DFT results

r²SCAN run on Rb2CmO3 (C2/m, monoclinic) finished: ΔE_hull = 8 meV atom⁻¹, crystal binding energy relative to isolated atoms = 4.51 eV atom⁻¹, Fermi-level density of states = 0.48 per eV per atom, γ_bare = 1.37 ×10⁻⁴ k_B/K per atom, crystallographic density Dx = 6.83 g/cm3, net magnetic moment = 6 μB per formula unit